Ti$_4$WZn$_3$ in No. 123 was studied in TPSS, where its density of states within about 0.2 eV of the Fermi energy equals 0.723 states/eV per atom.

The 121Sb Mössbauer spectrum of Sr4Sb3 in I-43d was studied in r2SCAN+rVV10, where its isomer shift (IS) at the Sb site relative to InSb equals 0.99 mm/s, its electric quadrupole interaction parameter eQV_zz for antimony equals -2.07 mm/s, its electric field gradient V$_{zz}$ at Sb equals 4.71 ×10²¹ V/m² and its Sb-site field-gradient asymmetry parameter equals 0.00.

RbSc3F10 in Pmma was studied in r²SCAN, where its m*$_{DOS}$ (electrons) equals 3.3 m_e, its N$_C$ (300 K) equals 1.5e+20 per cm³, its energy distance from the lowest conduction band to the next equals 0.03 eV, its m$_h$* equals 5.1 m_e, its valence-band density-of-states effective mass equals 11 m_e and its hole effective density of states (Nv) at room temperature equals 9e+20 per cm³.

CuMnSnSe4 in Imma was studied in r²SCAN, where its log-log slope of magnetic moment versus volume equals 0.53 and its bulk modulus under hydrostatic loading equals 67.2 GPa.

C$_5$H$_3$N$_3$OS in No. 15 was studied in r2SCAN+rVV10, where its effective mass of holes at 3° to the ab-plane normal equals 1.2 m_e, its hole effective mass m$_h$* at 3° from [100] equals 2.1 m_e and its hole eff. mass (b direction) equals 7.9 m_e.

La$_3$Mg$_3$HfTaO$_{12}$ in No. 206 was studied in r²SCAN, where its crystal density equals 6.37 g/cm3, its E$_{hull}$ (compound itself excluded from the hull) equals 14 meV per atom and its atomisation energy per atom equals 6.73 eV atom⁻¹.

Within r²SCAN, the 99Ru Mössbauer spectrum of YRuAl5 in P4/mmm is found to have a chemical isomer shift of Ru relative to ruthenium metal of -0.17 mm/s, an electric quadrupole interaction parameter eQV_zz for ruthenium of -0.04 mm/s, an electric field gradient V$_{zz}$ at Ru of -0.50 ×10²¹ V/m² and a Ru-site field-gradient asymmetry parameter of 0.00.

Within r2SCAN+U shifted to the HSE06 gap, SmMn(SeO$_3$)$_2$Cl in No. 2 is found to have a refractive index in the long-wavelength limit of 1.86, a high-frequency dielectric constant of 3.44, an index of refraction at 589 nm of 1.89, a static electronic birefringence of 0.044, an optical anisotropy Δn (589 nm) of 0.046 and a V-number of 39.

the cubic Rb$_2$TeCl$_6$ (110)/tetragonal CuGaS$_2$ (110) heterojunction was studied in r2SCAN+rVV10 with HSE06 band edges, where its valence band offset E$_v$(Rb$_2$TeCl$_6$) − E$_v$(CuGaS$_2$) equals -1.98 eV and its conduction band offset E$_c$(Rb$_2$TeCl$_6$) − E$_c$(CuGaS$_2$) equals -1.08 eV.

An Al$_{\mathrm{B}}$ center in α-elemental boron (Wyckoff site 18h, x = 0.14, y = 0.86, z = 0.14, growth conditions giving the lowest defect formation energy) was studied in r2SCAN with HSE06 band edges, where its formation energy at the VBM for charge state +2 equals 2.76 eV, its formation energy at the VBM for charge state +1 equals 2.57 eV, its formation energy at the VBM for charge state 0 equals 2.11 eV, its formation energy at the VBM for charge state -1 equals 4.25 eV and its formation energy at the VBM for charge state -2 equals 6.73 eV.

Ca$_3$In$_{12}$Sn in No. 123 was studied in r²SCAN, where its first-neighbor distance r(In–In) equals 3.26 Å, its d$_{NN}$(Ca–In) equals 3.32 Å and its d$_{NN}$(In–Sn) equals 3.32 Å.

wurtzite magnesium selenide in No. 186 (under uniaxial strain of +2.25% in the [1$\bar{1}$00] direction, other dimensions fixed) was studied in GGA-PBEsol, where its strain energy equals 2.744 meV per atom and its tension-positive uniaxial stress equals 1.522 GPa.

Within r²SCAN, AgIn$_2$Ga in No. 38 is found to have an optical dielectric constant (real part, 633 nm) of -27 and an Im(ε) at 633 nm of 19.

ScFeRu in No. 74 was studied in r²SCAN, where its CIELAB lightness L* equals 82, its a* (CIELAB colour) equals 0.00, its color parameter b* equals 3 and its C* (CIELAB color) equals 3.

LaMgSi2 in I41/amd was studied in r²SCAN, where its mean Bader basin volume V$_{Bader}$ of La equals 23.1 Å3, its mean Bader basin volume V$_{Bader}$ of Mg equals 8.7 Å3 and its mean Bader basin volume V$_{Bader}$ of Si equals 27.4 Å3.

Within r2SCAN+rVV10, a tetragonal CuMnAs (100)/trigonal CaMg$_2$As$_2$ (0001) stack (remark: this method failed a lab check: work of separation) is found to have a work per unit area to separate the interface into two free surfaces of 1.18 J m-2.